With PBEsol, we obtain for Co3MnSe4 (No. 215) a volume of the conventional unit cell of 139.9 Å³ and a number of atoms in the cell of 8.
Calculations on Ta (Im-3m) with TPSS yield a volume of the conventional unit cell (2 atoms) of 35.79 Å³.
With r2SCAN+rVV10, we obtain for Bi2Mn(TeO6)(SeO4)2 (P-31c) a volume of the conventional unit cell of 562.0 Å³ and a number of formula units Z of 2.
Calculations on BiNa7O6 (No. 146) with MACE-MPA-0 (machine-learned potential) yield a volume of the conventional unit cell (hexagonal axes, Z = 3) of 606.1 Å³.
With rSCAN, we obtain for zinc-blende BeTe a volume of the conventional unit cell (8 atoms) of 180.6 Å³ and a volume per atom of 22.57 Å³.
With SevenNet-0 (machine-learned potential), we obtain for WHf3O8 (No. 115) a volume of the conventional unit cell of 133.2 Å³, a number of formula units Z of 1 and a volume per atom of 11.10 Å³.
With r²SCAN, we obtain for Pt3Y4Si (No. 31) a volume of the conventional unit cell of 356.2 Å³ and a number of formula units Z of 2.
Calculations on SnHf3 (No. 223) with HSEsol yield a volume of the conventional unit cell of 169.6 Å³, a number of atoms in the cell of 8 and a volume per atom of 21.20 Å³.
With LDA, we obtain for BiGaWO6 (P312) a volume of the conventional unit cell (Z = 1) of 111.1 Å³ and a volume per atom of 12.35 Å³.
Calculations on Ga2S2Te (No. 109) with MS0 yield a volume of the conventional unit cell of 527.7 Å³ and a number of atoms in the cell of 20.
With r²SCAN, we obtain for WY2Ba3O9 (No. 71) a volume of the conventional unit cell of 932.4 Å³, a number of formula units Z of 4 and a volume per atom of 15.54 Å³.
Calculations on C2H10Ce2F10N2 (C2/c) with r2SCAN+rVV10 yield a volume of the conventional unit cell (104 atoms) of 959.9 Å³.
With PET-OMat-S (machine-learned potential), we obtain for CrV6Ge (No. 200) a volume of the conventional unit cell of 106.0 Å³ and a number of formula units Z of 1.
With r²SCAN, we obtain for YPO (No. 62) a volume of the conventional unit cell of 174.2 Å³, a number of formula units Z of 4 and a volume per atom of 14.52 Å³.
Calculations on IrB3 (No. 194) with PET-OMat-S (machine-learned potential) yield a volume of the conventional unit cell of 68.87 Å³ and a number of formula units Z of 2.
With r²SCAN, we obtain for PbHg2Se2Te (Immm) a volume of the conventional unit cell (12 atoms) of 330.9 Å³.
Calculations on C2H6O6 (No. 14) with rVV10 yield a volume of the conventional unit cell (Z = 2) of 230.9 Å³ and a volume per atom of 8.247 Å³.
Calculations on InZnPbBr5 (No. 15) with r2SCAN+rVV10 yield a volume of the conventional unit cell (32 atoms) of 1101 Å³.
Calculations on Ti2AsS2 (No. 12) with HSE06+D3(BJ) yield a volume of the conventional unit cell of 172.4 Å³ and a number of formula units Z of 2.
With PBE, we obtain for NaK2Cs3Sb2 (No. 26) a volume of the conventional unit cell of 769.8 Å³, a number of formula units Z of 2 and a volume per atom of 48.11 Å³.
With HSE06, we obtain for Hf2Al2O7 (No. 12) a volume of the conventional unit cell of 273.1 Å³ and a number of atoms in the cell of 22.
With r2SCAN+D3(BJ)-ATM, we obtain for ThO2 (Fm-3m) a volume of the conventional unit cell of 174.9 Å³ and a number of formula units Z of 4.
With MS0, we obtain for HfZr3O8 (Pmm2) a volume of the conventional unit cell of 251.0 Å³ and a number of formula units Z of 1.
Calculations on CaGeO3 (No. 74) with r²SCAN yield a volume of the conventional unit cell (20 atoms) of 207.2 Å³.